Formula, Symmetry, Method, Result
OsO₂F, No. 20, r2SCAN, energy of the lowest non-altermagnetic order relative to the lowest altermagnetic order 15.5 meV per magnetic atom; avg. altermagnetic splitting ΔE_avg 0.202 eV; largest altermagnetic band splitting 0.83 eV; transport spin polarization for the optimal current direction 48 %
MnWI₅, No. 20, r²SCAN+U+rVV10, energy of the lowest non-altermagnetic order relative to the lowest altermagnetic order 0.2 meV per magnetic atom; avg. altermagnetic splitting ΔE_avg 0.024 eV; largest altermagnetic band splitting 0.16 eV
CuCrF₆, No. 13, r²SCAN+U, energy of the lowest non-altermagnetic order relative to the lowest altermagnetic order 11.2 meV per magnetic atom; avg. altermagnetic splitting ΔE_avg 0.040 eV; largest altermagnetic band splitting 0.16 eV